Simulation summary

r²SCAN predicts that a single tin impurity atom in La9Ru4In5 (space group I4/mmm) (remark: it replaces In; with a chemical potential of -0.9 eV for the replaced atom) has a solution enthalpy referenced to the pure solute element of -1.43 eV.
r²SCAN gives a single manganese impurity atom in CaIr3Si7 (space group R-3c) (remark: it replaces Ca; with a chemical potential of -2.0 eV for the replaced atom) a solution enthalpy referenced to the pure solute element of 0.09 eV.
r²SCAN predicts that a dilute P solute in SrPtGe (space group P213) (remark: it replaces Ge; with a chemical potential of -1.19 eV for the replaced atom) has a solution enthalpy referenced to the pure solute element of -2.00 eV.
r²SCAN gives dilute B_Si in FeSi-type CoSi (remark: with a chemical potential of -0.96 eV for the replaced atom) a solution enthalpy referenced to the pure solute element of 0.67 eV.
r²SCAN predicts that a single copper impurity atom in ErMnNi4 (space group F-43m) (remark: it replaces Ni; with a chemical potential of -0.27 eV for the replaced atom) has a solution enthalpy referenced to the pure solute element of -0.05 eV.
r²SCAN predicts that a single manganese impurity atom in Cu3AsSe4 (space group I-42m) (remark: it replaces As; with a chemical potential of -0.28 eV for the replaced atom) has a solution enthalpy referenced to the pure solute element of -1.75 eV.
r²SCAN gives a single iron impurity atom in V3Te4 (space group C2/m) (remark: it replaces V; with a chemical potential of -0.92 eV for the replaced atom) a solution enthalpy referenced to the pure solute element of 0.43 eV.
r²SCAN gives a single copper impurity atom in V3GeC (space group Cmcm) (remark: it replaces Ge; with a chemical potential of -0.7 eV for the replaced atom) a solution enthalpy referenced to the pure solute element of 0.45 eV.
r²SCAN predicts that a single silicon impurity atom in D019 Fe3Sn (remark: it replaces Sn; with a chemical potential of 0.0 eV for the replaced atom) has a solution enthalpy referenced to the pure solute element of -0.40 eV.
r²SCAN gives dilute F_O in orthorhombic SrRuO3 (remark: with a chemical potential of -1.98 eV for the replaced atom) a solution enthalpy referenced to the pure solute element of -2.75 eV.
r²SCAN predicts that a single calcium impurity atom in Mo5Ge3 (space group I4/mcm) (remark: it replaces Mo; with a chemical potential of -0.16 eV for the replaced atom) has a solution enthalpy referenced to the pure solute element of 0.52 eV.
r²SCAN predicts that a single selenium impurity atom in NbPd2 (space group Immm) (remark: it replaces Pd; with a chemical potential of -0.63 eV for the replaced atom) has a solution enthalpy referenced to the pure solute element of 0.07 eV.
r²SCAN predicts that a single niobium impurity atom in kotulskite (PdTe) (remark: it replaces Pd; with a chemical potential of -0.49 eV for the replaced atom) has a solution enthalpy referenced to the pure solute element of 0.01 eV.
r²SCAN predicts that a single nickel impurity atom in Sr2AuN (space group Cmcm) (remark: it replaces Au; with a chemical potential of -0.93 eV for the replaced atom) has a solution enthalpy referenced to the pure solute element of 1.38 eV.
r²SCAN predicts that a single arsenic impurity atom in Ti2AlC MAX phase (space group P6_3/mmc) (remark: it replaces Al; with a chemical potential of -0.83 eV for the replaced atom) has a solution enthalpy referenced to the pure solute element of -1.76 eV.
r²SCAN gives a single aluminum impurity atom in ScSbSe (space group P4/nmm) (remark: it replaces Sb; with a chemical potential of 0.0 eV for the replaced atom) a solution enthalpy referenced to the pure solute element of 0.62 eV.